DFT results

Within GGA-PBEsol, RaMgPH [P3m1] (remark: without LO-TO splitting) is found to have a top optical phonon of 938 cm-1.